Simulation summary

We ran PBE on MgS [P6_3mc, hexagonal] and found that its directionally averaged hole effective mass (harmonic mean) is 0.769 m₀. We ran PBEsol on antifluorite Rb2S (biaxially strained by -0.8% in the (001) plane) (remark: doubtful) and found that its directionally averaged hole effective mass (harmonic mean) is 2.389 m₀. When fluorite CdF2 [Fm-3m] is calculated with optB88-vdW, the directionally averaged hole effective mass (harmonic mean) is 2.743 m₀. We ran PBE on LiAg3Cl4 [Pm-3m] and found that its directionally averaged hole effective mass (harmonic mean) is 0.794 m₀ and its mixing energy relative to AgCl and LiCl in the Fm-3m structure is 19.85 meV/atom. We ran PBE on HfZr3O8 [P-4m2, tetragonal] (biaxially strained by +0.8% in the (001) plane) (remark: doubtful) and found that its directionally averaged hole effective mass (harmonic mean) is 1.478 m₀. When AlB2N2P [P3m1, trigonal] is calculated with r²SCAN+SOC (remark: doubtful: the gap is so narrow that the bands may be inverted), the directionally averaged hole effective mass (harmonic mean) is 0.396 m₀. We ran PBE+D3(BJ) on In2SeS [R3m] and found that its directionally averaged hole effective mass (harmonic mean) is 0.170 m₀, its GH is 15.58 GPa, its E_VRH is 39.57 GPa, its single-crystal elastic constant C11 is 69.17 GPa and its single-crystal elastic constant C12 is 22.58 GPa. We ran PBE on Sc2GaN3 [I4/mmm, tetragonal] and found that its directionally averaged hole effective mass (harmonic mean) is 0.346 m₀. When CuGaSiO4 [I2_12_12_1, orthorhombic] (under 3 GPa) is calculated with LDA (remark: doubtful), the directionally averaged hole effective mass (harmonic mean) is 8.117 m₀. When rhombohedral NaN3 (initially R-3m) is calculated with r2SCAN, the directionally averaged hole effective mass (harmonic mean) is 2.120 m₀. When BaMgZrTiO6 [F-43m] is calculated with PBE+U (remark: doubtful), the directionally averaged hole effective mass (harmonic mean) is 1.384 m₀. We ran PBEsol on HgZnS2 [P3m1, trigonal] and found that its directionally averaged hole effective mass (harmonic mean) is 0.172 m₀, its GH is 22.31 GPa, its E_VRH is 60.20 GPa, its single-crystal elastic constant C11 is 91.12 GPa and its single-crystal elastic constant C12 is 50.83 GPa.